CHGNet 0.3.0+D3(BJ) (machine-learned potential) gives Sb2Te3 (space group R-3m, no. 166) a volume of the unit cell (hexagonal axes, 15 atoms) of 474.3 Å³.
PET-MAD-S 1.6 (machine-learned potential) gives Bi2Pd2TeSe (space group P21, no. 4) a volume of the unit cell of 291.1 Å³, a number of formula units Z of 2 and a volume per atom of 24.26 Å³.